r2SCAN run on AlInPd₄La₂ (P3̄m1, trigonal) finished: ΔHf = -0.9 eV atom⁻¹
r2SCAN run on Ni₂Rh₄WTa (C2, monoclinic) finished: ΔHf = -0.4 eV atom⁻¹